Computed values

Formula & Method & Remark & Calculated insulator bandgap E_g [eV] \\
\hline
Dy0.8Hf0.2O1.6/1L-WSe2 interface & dielectric-dependent PBE0 & a learned potential made the glass; this method failed its lab check; 4f levels left out & 5.514 \\
Ga2Sr2O5/Si interface & dielectric-dependent PBE0 & a learned potential made the glass; this method failed its lab check & 5.260 \\
AlO0.6N0.6/1L-MoTe2 interface & dielectric-dependent PBE0 & a learned potential made the glass; this method failed its lab check & 4.696 \\
amorphous Nb0.5Ti0.5O1.37N0.59 on GaN & dielectric-dependent PBE0 & a learned potential made the glass & 3.056 \\